DFT results

Al₂PBi (R3m, rhombohedral) was studied in DFT (PBE), where its unit cell volume (hexagonal axes) equals 317.2 Å³, its number of atoms in the cell equals 12 and its volume per atom equals 26.44 Å³.
lithium gold phosphide (LiAuP₂) (Cc, monoclinic) was studied in DFT (r2SCAN), where its unit cell volume (16 atoms) equals 286.9 Å³.
Within BEEF-vdW, Ca₃Mg₆Sb₂PAs₃ (P31m, trigonal) is found to have a cell volume V (15 atoms) of 381.0 Å³ and a volume per atom of 25.40 Å³.
Within SevenNet-l3i5 (machine-learned potential), Ni₄GeSi₃ (Pm, monoclinic) is found to have a cell volume V of 100.1 Å³, a number of formula units Z of 1 and a volume per atom of 12.51 Å³.
Within r²SCAN+rVV10, Sc4S3 (R-3m) is found to have a cell volume V (hexagonal axes) of 396.2 Å³, a number of atoms in the cell of 21 and a volume per atom of 18.87 Å³.
calcium rhodium germanide (CaRh₂Ge₂) (I4/mmm, tetragonal) was studied in MACE-MPA-0 (machine-learned potential), where its volume of the unit cell (10 atoms) equals 184.1 Å³.
Within r²SCAN+SOC, potassium lithium mercury fluoride (KLiHgF₆) (P312, trigonal) is found to have a unit cell volume (Z = 1) of 144.5 Å³.
Within rVV10, Te₂As₂S (R3̄m, rhombohedral) is found to have a volume of the unit cell (hexagonal axes) of 401.8 Å³ and a number of formula units Z of 3.
Within DFT (r2SCAN), La₆CoIn₂ intermetallic (C2/m, monoclinic) is found to have a unit-cell volume of 572.6 Å³ and a number of formula units Z of 2.
lutetium copper sulfide (LuCuS₂) (P4̄2₁m, tetragonal) was studied in PET-OMAD-S (machine-learned potential), where its unit cell volume (8 atoms) equals 150.0 Å³.
hafnium zirconium titanium germanide (Hf₃ZrTi₂Ge₃) (Amm2, orthorhombic) was studied in DFT (r2SCAN), where its unit cell volume (18 atoms) equals 330.8 Å³.
lithium magnesium lead selenide (Li₂MgPbSe₄) (I4̄, tetragonal) was studied in SevenNet-l3i5 (machine-learned potential), where its volume of the conventional unit cell equals 441.2 Å³ and its number of atoms in the cell equals 16.